DFT results

orthorhombic NiZnSb2S5 (Pbcm) was studied in r2SCAN+rVV10, where its magnetic moment equals 0.00 μB/formula unit.

Within r2SCAN+U, monoclinic FeMgGe2O6 (C2/c) is found to have a net magnetic moment of 0.00 μB per formula unit.

Within MS2, cubic MnKCs2F6 (Fm-3m) is found to have a total magnetic moment of 4.0 μB per formula unit.

Within r2SCAN+rVV10, rhombohedral Zn4CdSe4S (R3m) is found to have a net magnetic moment of 0.00 μB per formula unit.

Within r2SCANh, palmierite-type barium orthovanadate is found to have a magnetic moment per formula unit of 0.00 μB.

cubic SnMn3 (Fm-3m) was studied in r2SCAN+rVV10 (remark: not the ground state), where its net magnetic moment equals 10.96 μB/formula unit.

Within r2SCAN+U, cubic double perovskite IrNiSr2O6 is found to have a net moment of 0.00 μB/formula unit.

monoclinic WMo3Ni4O16 (C2) was studied in PBEsol (remark: another spin order may be lower), where its magnetic moment per formula unit equals 7.99 μB.

Within r2SCAN+rVV10, rhombohedral NpLiBr6 (R-3) is found to have a magnetic moment per formula unit of 0.00 μB.

orthorhombic SnGeSeS (Pmc2_1) was studied in optB86b-vdW, where its net magnetic moment per formula unit equals 0.00 μB.

Within r2SCAN, CoSnSi2 (P21/m) is found to have a magnetic moment per formula unit of 0.00 μB.

Within r2SCAN+rVV10, hexagonal SnPb2Rh3 (P6/mmm) is found to have a total magnetic moment of 0.00 μB/formula unit.

Within r2SCAN, rhombohedral MoLaN3 (R-3c) is found to have a magnetic moment per formula unit of 0.00 μB.

Within r2SCAN, tetragonal NiCoHf (I4mm) (remark: the magnetic order is undecided) is found to have a magnetic moment of 1.14 μB/formula unit.

Na3Mn2Si2O8 (P1) was studied in PBE, where its magnetic moment equals 9.0 μB/formula unit.

Within HSEsol, chalcopyrite MgSnAs2 (I-42d) is found to have a total spin moment of 0.00 μB per formula unit.

Zr2Ti6Mn6Fe9Be (R-3m) was studied in r2SCAN, where its magnetic moment equals 25.53 μB/formula unit.

Within HSE06+D3, rhombohedral Nb2S3 (R-3m) is found to have a net magnetic moment of 0.00 μB/formula unit.

Within rev-vdW-DF2, trigonal In2Bi2Te5 (P-3m1) is found to have a net moment of 0.00 μB/formula unit.

tetragonal Hg3PbBr5 (I4/mmm) was studied in r2SCAN+rVV10, where its total magnetic moment per formula unit equals 0.00 μB.

Ca(BH4)2 (P42/m) was studied in r2SCAN, where its magnetic moment equals 0.00 μB/formula unit.

ReSbO6 (R-3) was studied in r2SCAN, where its net moment equals 0.00 μB per formula unit.

tetragonal Ga3Ir2Ru2Hf (P-4m2) was studied in r2SCAN+rVV10, where its net magnetic moment equals 0.00 μB per formula unit.

trigonal YLuO2S (P3m1) was studied in r2SCAN, where its magnetic moment per formula unit equals 0.00 μB.

hexagonal Ga2In3PdCa3 (P-62m) was studied in r2SCAN, where its total magnetic moment equals 0.00 μB/formula unit.

Within r2SCAN, LaCo12B6 (R-3m) is found to have a magnetic moment of 9.57 μB per formula unit.

HfTeO4 (Pna21) was studied in r2SCAN, where its total spin moment equals 0.00 μB/formula unit.

Within r2SCAN, hexagonal Al8HgB14 (P-6m2) is found to have a net magnetic moment per formula unit of 0.00 μB.

Within PBEsol, Eu3Zn6As5P (P31m) (remark: another spin order may be lower) is found to have a net moment of 20.92 μB per formula unit.

Within r2SCAN, Sr2TaO3N (Imm2) is found to have a magnetic moment of 0.00 μB per formula unit.

GdYF6 (P-1) was studied in r2SCAN (remark: the magnetic order is undecided), where its total magnetic moment equals 7.00 μB/formula unit.

trigonal TiNiYS5 (P3) was studied in r2SCAN+rVV10 (remark: the magnetic order is undecided), where its net moment equals 0.20 μB/formula unit.